Ti2RuCu [P4mm] | GGA-PBEsol | directionally averaged resistivity–mean free path product 9.863 10⁻¹⁶ Ω m² | ρλ figure of merit for basal-plane transport 10.57 10⁻¹⁶ Ω m² | ρλ along the c-axis 8.699 10⁻¹⁶ Ω m² | ν_H 0.315 | polycrystalline longitudinal sound velocity 5.873 km/s | v_t (polycrystal) 3.050 km/s